DFT results

Ca3Al2O6 (space group I4/mmm), at 6 GPa
functional: GW (G0W0@r2SCAN)
calculated band-gap energy: 4.91 eV

Mg5RhAu2 (space group Pbam)
functional: DFT-r2SCAN
resistivity–mean free path product along the worst axis: 21.5 ×10⁻¹⁶ Ω m²